## GaSBr (C2/m, No. 12), at the lattice parameters of AlSBr
r2SCAN+rVV10 results
calculated smallest direct gap: 2.652 eV

## Ge4SSe2Te (P4/mmm, No. 123)
TASK results
remark: doubtful: the gap is so narrow that the bands may be crossed or inverted
calculated smallest direct gap: 0.024 eV

## SnSb2S2Te2 (R3m, No. 160)
HSE06 hybrid DFT results
calculated smallest direct gap: 0.203 eV

## MgBeGe2As4 (I-4, No. 82), at the lattice parameters of MgBeSi2As4
BEEF-vdW results
calculated smallest direct gap: 0.803 eV

## Sr3Ca3HfO8 (C2/m, No. 12), under uniaxial strain of +2% in the [001] direction, other dimensions fixed
HSE06 hybrid DFT results
calculated smallest direct gap: 5.379 eV
energy relative to the unstrained cell: 3.138 meV/atom
uniaxial stress, positive in tension: 3.356 GPa

## Ru4Si3Ge (R3), +1.2% uniaxial strain along [1-100]
r2SCANh results
calculated smallest direct gap: 0.752 eV

## AlBN2 (P-4m2, No. 115), at p = 7.5 GPa
HSE06 hybrid DFT results
calculated smallest direct gap: 4.429 eV

## Ba2ScBiO6 (R-3, No. 148)
M05-2X results
calculated smallest direct gap: 6.964 eV